Calculated properties

Formula, Space group, Functional, Result
hexagonal Bi₃SeS₂I₃, "P6₃cm, no. 185", r²SCAN+D4, cell volume 614.7 Å³; number of formula units Z 2; volume per atom 34.15 Å³
B1 scandium mononitride, -, DFT (PBE), unit cell volume 91.81 Å³; number of formula units Z 4